Formula	Symmetry	Method	Result
Ba2Sc2O5	Pbam	PET-OMat-S (machine-learned potential)	unit cell volume (Z = 2) 290.3 Å³
LaAg3Si2	C2/m	DFT (r2SCAN)	unit cell volume (Z = 4) 473.5 Å³
wurtzite gallium arsenide	-	AM05	unit cell volume 92.82 Å³; number of atoms in the cell 4
Pb10ZnCdTe12	C2/m	DFT (r2SCAN)	unit cell volume 1607 Å³; number of formula units Z 2
AlBNP	P-6m2	r2SCAN+rVV10	unit cell volume (Z = 1) 59.21 Å³; volume per atom 14.80 Å³
ordered Mg0.2Zn0.8Se	I4/mmm	DFT (r2SCAN)	unit cell volume (20 atoms) 382.5 Å³
ordered Ba0.5Ca0.5TiO3	P4/mmm	PET-MAD-S 1.6 (machine-learned potential)	unit cell volume (10 atoms) 120.6 Å³; volume per atom 12.06 Å³
In6P2As2BiSb	C2	DFT (PBEsol)	unit cell volume (24 atoms) 713.2 Å³; volume per atom 29.72 Å³
ordered ZnSe0.5Te0.5	Pm	DFT (PBEsol)	unit cell volume 299.0 Å³; number of atoms in the cell 12
Pd13Tl9	P-3m1	DFT (r2SCAN)	unit cell volume 405.9 Å³; number of atoms in the cell 22
AgPdZr2F11	C2/m	DFT (r2SCAN)	unit cell volume 465.3 Å³; number of formula units Z 2; volume per atom 15.51 Å³
La3ThN4	R3m	DFT (r2SCAN)	unit cell volume (hexagonal axes) 438.5 Å³; number of atoms in the cell 24; volume per atom 18.27 Å³
SnGe11	P3m1	PET-MAD-S 1.6 (machine-learned potential)	unit cell volume 288.7 Å³; number of formula units Z 1; volume per atom 24.06 Å³
Ti3CN2	I4/mmm	rev-vdW-DF2	unit cell volume 115.8 Å³; number of formula units Z 2; volume per atom 9.653 Å³
silicon carbide	P3m1	r2SCAN+D3(BJ)-ATM	unit cell volume (10 atoms) 102.6 Å³
BaCr4O6	P4/mmm	DFT (r2SCAN)	unit cell volume 124.4 Å³; number of formula units Z 1